Simulation summary

TcCs$_2$Br$_6$, (110)-cut slab, thickness: approx. 11 Å, indexing: ordered cell, substitution: Cl for outermost Br by r2SCAN => work function 5.46 eV
Ti3Co2 [P4/mmm], (105) surface by r2SCAN => work function 4.14 eV
(100)-oriented RhV surface [P4/mmm], outermost layer V, subsurface Rh by r2SCAN => work function 3.84 eV
WP2 [Cmc21], (021) surface, ending in P over P and W by r2SCAN => work function 5.34 eV